1. monoclinic Cs4BeH6 (Cm, no. 8): DFT-HSE06 calculated band gap 4.00 eV
2. SrZr(BO3)2 (R-3): DFT-HSE06 calculated band gap 6.49 eV
3. tetragonal Ca4Sb2S (I4/mmm, no. 139): r2SCAN+rVV10 calculated band gap 1.14 eV
4. SnCl4 (P21/c): r2SCAN+rVV10 calculated band gap 3.75 eV